crystal; symmetry; functional; result
Zr₂FeAs (zirconium iron arsenide); P2₁/m; r²SCAN; "average Zr Bader charge 1.39 e; average Fe Bader charge -1.20 e; average As Bader charge -1.58 e"
CdTi4(AsO4)6; R-3; HSE06; calculated energy gap 4.83 eV